DFT results

MoRu4Ga3 (I4/mmm) was studied in r2SCAN, where its average QTAIM charge of Mo equals 0.94 e, its average QTAIM charge of Ru equals -0.61 e and its average QTAIM charge of Ga equals 0.50 e.

Within r2SCAN+rVV10, Hg2SbBr (Pmma) is found to have an average QTAIM charge of Hg of 0.15 e, an average QTAIM charge of Sb of 0.26 e and an average QTAIM charge of Br of -0.55 e.

In5Te (Cmmm) was studied in r2SCAN, where its average QTAIM charge of In equals 0.15 e and its average QTAIM charge of Te equals -0.75 e.

La2Cu2Sn (Cmmm) was studied in r2SCAN, where its average QTAIM charge of La equals 1.36 e, its average QTAIM charge of Cu equals -0.78 e and its average QTAIM charge of Sn equals -1.16 e.

Within r2SCAN, Pa8TiS17 (C2/m) is found to have an average QTAIM charge of Pa of 2.22 e, an average QTAIM charge of Ti of 1.69 e and an average QTAIM charge of S of -1.14 e.

Within r2SCAN+rVV10, C26H18Br2N2Ni (P-1) is found to have an average QTAIM charge of N of -1.57 e, an average QTAIM charge of H of 0.06 e, an average QTAIM charge of Ni of 0.74 e, an average QTAIM charge of C of 0.08 e and an average QTAIM charge of Br of -0.44 e.

Within r2SCAN, Sc4Rh2PtAu (R-3m) is found to have an average QTAIM charge of Sc of 1.62 e, an average QTAIM charge of Rh of -1.48 e, an average QTAIM charge of Pt of -1.91 e and an average QTAIM charge of Au of -1.62 e.

RbCuInBr6 (P1) was studied in r2SCAN+U+rVV10, where its average QTAIM charge of Rb equals 0.86 e, its average QTAIM charge of Cu equals 0.82 e, its average QTAIM charge of In equals 1.53 e and its average QTAIM charge of Br equals -0.54 e.

HfZrRh (P4/mmm) was studied in r2SCAN, where its average QTAIM charge of Hf equals 0.82 e, its average QTAIM charge of Zr equals 1.01 e and its average QTAIM charge of Rh equals -1.64 e.

Within r2SCAN, KPdRhF6 (Imma) is found to have an average QTAIM charge of K of 0.94 e, an average QTAIM charge of Pd of 1.32 e, an average QTAIM charge of Rh of 1.68 e and an average QTAIM charge of F of -0.66 e.

Within r2SCAN+rVV10, TlYTe2 (R-3m) is found to have an average QTAIM charge of Tl of 0.50 e, an average QTAIM charge of Y of 1.85 e and an average QTAIM charge of Te of -1.18 e.

Mg(BC4N4)2·2H2O (I-42d) was studied in r2SCAN+rVV10, where its average QTAIM charge of Mg equals 1.78 e, its average QTAIM charge of B equals 2.13 e, its average QTAIM charge of C equals 0.61 e, its average QTAIM charge of O equals -1.33 e, its average QTAIM charge of N equals -1.36 e and its average QTAIM charge of H equals 0.65 e.

La2Mg4RuPd (Amm2) was studied in r2SCAN, where its average QTAIM charge of La equals 1.09 e, its average QTAIM charge of Mg equals 1.00 e, its average QTAIM charge of Ru equals -3.31 e and its average QTAIM charge of Pd equals -2.87 e.

Within r2SCAN, YbZn2(PO4)2 (P-1) is found to have an average QTAIM charge of Yb of 1.80 e, an average QTAIM charge of Zn of 1.38 e, an average QTAIM charge of P of 3.86 e and an average QTAIM charge of O of -1.53 e.

Mg5TiIr6 (Immm) was studied in r2SCAN, where its average QTAIM charge of Mg equals 1.62 e, its average QTAIM charge of Ti equals 1.62 e and its average QTAIM charge of Ir equals -1.62 e.

PdGeTe3 (C2/m) was studied in r2SCAN+rVV10, where its average QTAIM charge of Pd equals -0.14 e, its average QTAIM charge of Ge equals 0.41 e and its average QTAIM charge of Te equals -0.09 e.

CeMg2Ni9 (R-3m) was studied in r2SCAN, where its average QTAIM charge of Ce equals 1.43 e, its average QTAIM charge of Mg equals 1.59 e and its average QTAIM charge of Ni equals -0.51 e.

Ba4CeTh3As8 (R-3m) was studied in r2SCAN+rVV10, where its average QTAIM charge of Ba equals 1.32 e, its average QTAIM charge of Ce equals 1.69 e, its average QTAIM charge of Th equals 2.02 e and its average QTAIM charge of As equals -1.63 e.

CsNp(SO4)2 (P21/c) was studied in r2SCAN+U, where its average QTAIM charge of Cs equals 0.93 e, its average QTAIM charge of Np equals 2.33 e, its average QTAIM charge of S equals 4.07 e and its average QTAIM charge of O equals -1.42 e.

LiLaTh2N4 (Cmcm) was studied in r2SCAN, where its average QTAIM charge of Li equals 0.84 e, its average QTAIM charge of La equals 1.88 e, its average QTAIM charge of Th equals 2.35 e and its average QTAIM charge of N equals -1.85 e.

Within r2SCAN+rVV10, C6H5BrN2O (P21/c) is found to have an average QTAIM charge of C of 0.45 e, an average QTAIM charge of H of 0.26 e, an average QTAIM charge of O of -1.27 e, an average QTAIM charge of N of -1.32 e and an average QTAIM charge of Br of -0.10 e.

KBiCu2S3 (P-1) was studied in r2SCAN, where its average QTAIM charge of K equals 0.83 e, its average QTAIM charge of Bi equals 1.11 e, its average QTAIM charge of Cu equals 0.46 e and its average QTAIM charge of S equals -0.96 e.

Within r2SCAN, LaRh2AsP (P4/nmm) is found to have an average QTAIM charge of La of 1.59 e, an average QTAIM charge of Rh of -0.43 e, an average QTAIM charge of As of -0.22 e and an average QTAIM charge of P of -0.51 e.

Within r2SCAN, BaCaBiSbO6 (P222) is found to have an average QTAIM charge of Ba of 1.59 e, an average QTAIM charge of Ca of 1.64 e, an average QTAIM charge of Bi of 1.96 e, an average QTAIM charge of Sb of 3.01 e and an average QTAIM charge of O of -1.37 e.